Computed values

When RuPd4Pt15 in P4/mmm is calculated with DFT-r2SCAN, the volume is 15.1 Å³/atom.

When Mn3Se4 in Fd-3m is calculated with HSE12s, the volume is 23.5 Å³/atom.